First-principles data

Cd3 Se3 Te1 Zn1 (Pm, no. 6); HSE06; unit cell volume (8 atoms): 231.7 Å³